{"compound": "monoclinic Sn5Al2Sr5", "space_group": "C2/m, No. 12", "method": "DFT (r2SCAN)", "Sr 4d PDOS at EF (states/eV/Sr atom)": 0.36, "Al 3p PDOS at EF (states/eV/Al atom)": 0.39, "Sn 5s PDOS at EF (states/eV/Sn atom)": 0.016, "Sn 5p PDOS at EF (states/eV/Sn atom)": 0.42}
{"compound": "monoclinic TiWZr2Te8", "space_group": "C2/m, No. 12", "system": "(100)-plane biaxial strain: -4.5%", "method": "r2SCAN+rVV10", "mean density of states in a window of roughly ±0.4 eV centred on EF [states/eV per atom]": 0.517, "average in-plane normal stress (+ tensile, − compressive) [GPa]": -4.814}
{"compound": "Y2PtN2", "space_group": "I4/mmm", "method": "DFT (r2SCAN)", "average vibrational frequency of the yttrium atoms [1/cm]": 183, "average vibrational frequency of the platinum atoms [1/cm]": 101, "average vibrational frequency of the nitrogen atoms [1/cm]": 466}
{"compound": "Cd2Zn3STe4", "space_group": "R3m", "method": "HISS", "mean atomic volume [A^3/atom]": 29.0}
{"compound": "CoFe2O4", "space_group": "Imma", "method": "RPBE", "remark": "in the model cell's axes, which needn't be the real crystal's", "stiffness matrix element C11 [GPa]": 258, "stiffness matrix element C12 [GPa]": 104, "stiffness matrix element C13 [GPa]": 126, "stiffness matrix element C33 [GPa]": 210, "stiffness matrix element C44 [GPa]": 58.2, "stiffness matrix element C66 [GPa]": 41.5}
{"compound": "γ-Al12Mg17", "system": "dilute Mn dopant", "method": "DFT (r2SCAN)", "remark": "it replaces Al; with a chemical potential of 0.0 eV for the replaced atom", "E_sol relative to the pure solute element [eV]": -0.04}
{"compound": "tetragonal ordered PdIn0.5Ga0.5", "space_group": "P4/mmm, No. 123", "method": "DFT-PBEsol", "frequency of the lowest Γ-point optical mode (negative values denote imaginary frequencies) [1/cm]": 78.74}
{"compound": "tetragonal Sn3PdCa", "space_group": "I4mm, No. 107", "method": "DFT (r2SCAN)", "intensity reflection coefficient at 450 nm [%]": 63, "intensity reflection coefficient at 550 nm [%]": 60, "intensity reflection coefficient at 633 nm [%]": 58, "intensity reflection coefficient at 650 nm [%]": 58}
{"compound": "monoclinic La3KCs2Te6", "space_group": "C2/m, No. 12", "method": "DFT-PBEsol", "mean atomic volume [A^3/atom]": 40.6}
{"compound": "Pbam Ru5Si3(100) on Pmn21 Cu2MgSiS4(110)", "method": "r2SCAN+rVV10", "shortest distance across the interface [Å]": 2.29, "interface dipole potential step ΔV [eV]": -0.123}
{"compound": "rhombohedral ordered Mg2Ge0.5Si0.5", "space_group": "R-3m, No. 166", "system": "T/K = 300", "method": "DFT (r2SCAN)", "phonon frequency below which 50% of the heat is carried for a grain size of 100 nm [1/cm]": 111, "phonon frequency below which 90% of the heat is carried for a grain size of 100 nm [1/cm]": 231}
{"compound": "antifluorite Na2O(111) grown on 4H-CdBr2(0001) [4H polytype]", "method": "r2SCAN+rVV10", "work of separation [J/m2]": 0.258, "shortest distance across the interface [Å]": 3.33, "interface dipole potential step ΔV [eV]": -0.731}
{"compound": "orthorhombic Zr6O11", "space_group": "Pmm2, No. 25", "system": "electrons as charge carriers", "method": "HSE06 with spin–orbit coupling", "Seebeck coefficient at 600 K and a carrier concentration of 1e+18 cm⁻³ [μV K⁻¹]": -658, "Seebeck coefficient at 600 K and a carrier concentration of 1e+19 cm⁻³ [μV K⁻¹]": -459, "Seebeck coefficient at 600 K and a carrier concentration of 1e+20 cm⁻³ [μV K⁻¹]": -262, "Seebeck coefficient at 600 K and a carrier concentration of 1e+21 cm⁻³ [μV K⁻¹]": -78}
{"compound": "tetragonal CoVHfSi2", "space_group": "I-4m2, No. 119", "method": "DFT (r2SCAN)", "remark": "doubtful: it relaxed to a cell whose proportions differ from the given one's by over 8%; without LO-TO splitting", "highest Γ-point phonon frequency [1/cm]": 540}
{"compound": "orthorhombic WTaTlO6", "space_group": "Ima2, No. 46", "system": "T/K = 300", "method": "DFT (r2SCAN)", "frequency at 50% cumulative lattice thermal conductivity [1/cm]": 102, "frequency at 90% cumulative lattice thermal conductivity [1/cm]": 382}
{"compound": "trigonal PoSe2", "space_group": "P-3m1, No. 164", "system": "temperature: 600, bands: hse06, carriers: electrons, doping: 19", "method": "perturbation theory (r2SCAN)", "ε∞ (AMSET input)": 18.0}